AgCuCdSnSeS3 in P1 | HISS | volume: 23.6 Å³ per atom
Ag₂TlPBr₆ in #148 | rSCAN (remark: doubtful: it includes the strain energy of another functional's geometry) | energy of formation: -0.56 eV per atom